{"formula": "Mn5CrNb2B2", "sg": "P4/mbm", "xc": "r²SCAN", "site moments (Nb) [μB]": -0.45, "site moments (Cr) [μB]": -2.28, "site moments (B) [μB]": -0.16}
{"formula": "La2Zn3Al6", "sg": "P-62m", "case": "(10-10) surface", "xc": "r²SCAN", "remark": "perhaps lowered by a distortion", "surface energy [J/m²]": 1.34}